Computed values

Eu2O4Sn in Pbam
functional: r2SCAN
elastic stiffness C11: 217 GPa
elastic stiffness C12: 103 GPa
elastic stiffness C13: 84.8 GPa
elastic stiffness C22: 151 GPa
elastic stiffness C23: 84.1 GPa
elastic stiffness C33: 197 GPa

BaFe2Se3 in Pm
functional: r²SCAN+rVV10 and PBEsol+U
elastic stiffness C46: 3.5 GPa

C14H13NO2 in P-1
functional: r²SCAN+rVV10
elastic stiffness C44: 7.2 GPa
elastic stiffness C55: 7.2 GPa
elastic stiffness C66: 6.1 GPa
elastic stiffness C14: -0.1 GPa
elastic stiffness C15: -1.5 GPa
elastic stiffness C16: 0.0 GPa

V4C3 in R-3m
functional: r2SCAN
elastic stiffness C11: 554 GPa
elastic stiffness C12: 138 GPa
elastic stiffness C13: 138 GPa
elastic stiffness C33: 521 GPa
elastic stiffness C44: 124 GPa
elastic stiffness C14: 26.8 GPa

AuCNb2 in R-3m
functional: r2SCAN
elastic stiffness C11: 335 GPa
elastic stiffness C12: 107 GPa
elastic stiffness C13: 148 GPa
elastic stiffness C33: 332 GPa
elastic stiffness C44: 79.2 GPa
elastic stiffness C14: 33.1 GPa

AlAs2KO7 in P-1
functional: r2SCAN
elastic stiffness C45: -4.6 GPa
elastic stiffness C46: -2.1 GPa
elastic stiffness C56: -0.1 GPa

Se8Ta2Te in I422
functional: r²SCAN+rVV10
elastic stiffness C11: 43.3 GPa
elastic stiffness C12: 24.9 GPa
elastic stiffness C13: 4.7 GPa
elastic stiffness C33: 123 GPa
elastic stiffness C44: 1.4 GPa
elastic stiffness C66: 22.3 GPa

Hf3Ga2Sb in Pbcm
functional: r2SCAN
elastic stiffness C11: 237 GPa
elastic stiffness C12: 96.1 GPa
elastic stiffness C13: 65.2 GPa
elastic stiffness C22: 218 GPa
elastic stiffness C23: 68.7 GPa
elastic stiffness C33: 244 GPa

FeO6SbSn in P42nm
functional: r²SCAN+U
elastic stiffness C11: 263 GPa
elastic stiffness C12: 174 GPa
elastic stiffness C13: 149 GPa
elastic stiffness C33: 436 GPa
elastic stiffness C44: 104 GPa
elastic stiffness C66: 201 GPa

Ag2AlMn2S6 in C2/m
functional: r2SCAN
elastic stiffness C11: 123 GPa
elastic stiffness C12: 42.3 GPa
elastic stiffness C13: 46.8 GPa
elastic stiffness C22: 132 GPa
elastic stiffness C23: 39.4 GPa
elastic stiffness C33: 97.3 GPa

MgPt4In3 in I4/mmm
functional: r2SCAN
elastic stiffness C11: 231 GPa
elastic stiffness C12: 101 GPa
elastic stiffness C13: 119 GPa
elastic stiffness C33: 265 GPa
elastic stiffness C44: 56.8 GPa
elastic stiffness C66: 6.9 GPa

N6Sc5Zr in C2/m
functional: r2SCAN
elastic stiffness C11: 455 GPa
elastic stiffness C12: 108 GPa
elastic stiffness C13: 103 GPa
elastic stiffness C22: 457 GPa
elastic stiffness C23: 104 GPa
elastic stiffness C33: 459 GPa

C6H9Br2IN2 in P-1
functional: r²SCAN+rVV10
elastic stiffness C45: 0.6 GPa
elastic stiffness C46: 2.6 GPa
elastic stiffness C56: -0.2 GPa

CrFeGeRu in F-43m
functional: r2SCAN
elastic stiffness C11: 343 GPa
elastic stiffness C12: 143 GPa
elastic stiffness C44: 147 GPa

C11H14BrNO3S in P-1
functional: r²SCAN+rVV10
elastic stiffness C24: 1.1 GPa
elastic stiffness C25: 1.0 GPa
elastic stiffness C26: 2.0 GPa
elastic stiffness C34: -2.2 GPa
elastic stiffness C35: -2.5 GPa
elastic stiffness C36: -0.7 GPa

Ba2MgAgAu in P4/nmm
functional: r2SCAN
elastic stiffness C11: 41.6 GPa
elastic stiffness C12: 20.7 GPa
elastic stiffness C13: 16.4 GPa
elastic stiffness C33: 34.5 GPa
elastic stiffness C44: 9.8 GPa
elastic stiffness C66: 14.6 GPa

P3S2SeY6 in C2/m
functional: r2SCAN
elastic stiffness C44: 90.4 GPa
elastic stiffness C55: 51.4 GPa
elastic stiffness C66: 47.9 GPa
elastic stiffness C15: 21.3 GPa
elastic stiffness C25: -10.0 GPa
elastic stiffness C35: -6.4 GPa

Cl14FeZr6 in Cmce
functional: r²SCAN+rVV10
elastic stiffness C44: 23.8 GPa
elastic stiffness C55: 19.3 GPa
elastic stiffness C66: 10.6 GPa

leucophane (BeCaFNaO6Si2)
functional: r2SCAN
elastic stiffness C11: 228 GPa
elastic stiffness C12: 80.9 GPa
elastic stiffness C13: 53.0 GPa
elastic stiffness C22: 232 GPa
elastic stiffness C23: 47.4 GPa
elastic stiffness C33: 136 GPa

AsEuPt in I41md
functional: r2SCAN
elastic stiffness C11: 130 GPa
elastic stiffness C12: 63.0 GPa
elastic stiffness C13: 79.5 GPa
elastic stiffness C33: 189 GPa
elastic stiffness C44: 34.9 GPa
elastic stiffness C66: 36.9 GPa

Ca2In3Pd2 in C2/m
functional: r2SCAN
elastic stiffness C11: 86.4 GPa
elastic stiffness C12: 44.4 GPa
elastic stiffness C13: 40.3 GPa
elastic stiffness C22: 116 GPa
elastic stiffness C23: 62.6 GPa
elastic stiffness C33: 113 GPa

NiGa2CrO6 in C2/c
functional: r²SCAN+U
elastic stiffness C11: 292 GPa
elastic stiffness C12: 116 GPa
elastic stiffness C13: 126 GPa
elastic stiffness C22: 261 GPa
elastic stiffness C23: 136 GPa
elastic stiffness C33: 330 GPa

ZnGa2S4 in P-42m
functional: r2SCAN
elastic stiffness C11: 89.1 GPa
elastic stiffness C12: 53.3 GPa
elastic stiffness C13: 39.8 GPa
elastic stiffness C33: 83.3 GPa
elastic stiffness C44: 44.7 GPa
elastic stiffness C66: 58.1 GPa

H10Mg3Na4 in I4/mmm
functional: r2SCAN
elastic stiffness C11: 71.5 GPa
elastic stiffness C12: 17.1 GPa
elastic stiffness C13: 20.0 GPa
elastic stiffness C33: 68.2 GPa
elastic stiffness C44: 30.7 GPa
elastic stiffness C66: 30.6 GPa